Calculated properties

According to r2SCAN+rVV10, cubic Ba2AlPaS6 in #225 has a volume of the conventional unit cell (40 atoms) of 981.6 Å³.

According to r2SCAN, hexagonal BeB2C2 in #194 has a unit cell volume of 156.0 Å³ and a number of formula units Z of 4.

According to MACE-MPA-0 (machine-learned potential), orthorhombic NaBiTe2 in #43 has a volume of the conventional unit cell (32 atoms) of 1098 Å³ and a volume per atom of 34.33 Å³.

At the LDA level, B1 scandium(III) nitride shows a conventional cell volume (8 atoms) of 87.00 Å³.

According to r2SCAN+D4, tetragonal calcium dicarbide (CaC2) in #139 has a cell volume V of 94.68 Å³ and a number of atoms in the cell of 6.

According to r2SCAN+rVV10, monoclinic MnRhTe4 in #10 has a unit cell volume (6 atoms) of 151.0 Å³.

At the PBE level, rhombohedral SrZr(BO3)2 in #148 shows a unit cell volume (hexagonal axes) of 377.1 Å³ and a number of atoms in the cell of 30.

At the r2SCAN level, hexagonal CaZnGa in #194 shows a volume of the unit cell of 127.5 Å³, a number of atoms in the cell of 6 and a volume per atom of 21.25 Å³.